First-principles data

At the DFT (r2SCAN) level, PtCoRh3Ni3 (space group Pmm2) (remark: another spin order may be lower) shows a magnetic moment per formula unit of 7.76 μB.
At the r2SCAN0 level, trigonal Sr24Hf5WO36 (space group P-3) (remark: the magnetic order is undecided) shows a magnetic moment per formula unit of 2.00 μB.
According to DFT (r2SCAN), TiGeO4 (space group Cmcm) has a magnetic moment per formula unit of 0.00 μB.
According to DFT (r2SCAN), orthorhombic Ti2Nb3B6 (space group Cmmm) has a magnetic moment per formula unit of 0.00 μB.
At the DFT (r2SCAN) level, tetragonal Fe3VSe4 (space group P-4) shows a magnetic moment per formula unit of 0.00 μB.
According to DFT (r2SCAN), hexagonal ZrCuSn (space group P63mc) has a magnetic moment per formula unit of 0.00 μB.
At the hybrid DFT (HSE06) level, orthorhombic BiAlO3 (space group Pcca) shows a magnetic moment per formula unit of 0.00 μB.
According to r2SCAN+U, triclinic Li4Cr3V3O12 (space group P-1) has a magnetic moment per formula unit of 1.00 μB.
According to DFT (r2SCAN), rhombohedral Ir3S8 (space group R-3) has a magnetic moment per formula unit of 0.00 μB.
According to DFT-PBE, cubic antiperovskite Mn3ZnC has a magnetic moment per formula unit of 6.99 μB.
At the DFT (r2SCAN) level, tetragonal Ba2In7Ge (space group P-4m2) shows a magnetic moment per formula unit of 0.00 μB.
According to DFT (r2SCAN), orthorhombic Y2TiO5 (space group Cmc21) has a magnetic moment per formula unit of 0.00 μB.
At the hybrid DFT (HSE06) level, cubic Ni16Ti7RuO32 (space group P-43m) (remark: the magnetic order is undecided) shows a magnetic moment per formula unit of 8.00 μB.
At the DFT-PBE level, trigonal RuCo (space group P3m1) (remark: another spin order may be lower) shows a magnetic moment per formula unit of 1.20 μB.
At the DFT (LDA) level, hexagonal VPd3 (space group P63/mmc) shows a magnetic moment per formula unit of 0.00 μB.
According to DFT (r2SCAN), cubic MnRh2Se4 (space group Fd-3m) has a magnetic moment per formula unit of 0.00 μB.
According to WC, FePd5 (space group P4/mmm) (remark: another spin order may be lower) has a magnetic moment per formula unit of 4.24 μB.
According to DFT (r2SCAN), inverse Heusler Ti2CoGe (remark: another spin order may be lower) has a magnetic moment per formula unit of 3.0 μB.
According to DFT (r2SCAN), Li4CoF7 (space group F-43m) (remark: other calculations of this phase find no net moment) has a magnetic moment per formula unit of 4.00 μB.
At the hybrid DFT (HSE06) level, FeRu2Al (space group R-3m) shows a magnetic moment per formula unit of 0.00 μB.
According to r2SCAN+U, rhombohedral potassium tetrafluoromanganate(III) (KMnF4) (space group R-3) has a magnetic moment per formula unit of 4.00 μB.
According to DFT-PBEsol, monoclinic Pd3Co4Ru (space group Cm) (remark: another spin order may be lower) has a magnetic moment per formula unit of 8.26 μB.
At the r2SCAN+SOC level, rhombohedral HoInSe2 (space group R-3m) (remark: another spin order may be lower) shows a magnetic moment per formula unit of 3.88 μB.
According to DFT-PBEsol, orthorhombic MnNi2 (space group Cmcm) (remark: not the ground state; doubtful) has a magnetic moment per formula unit of 1.93 μB.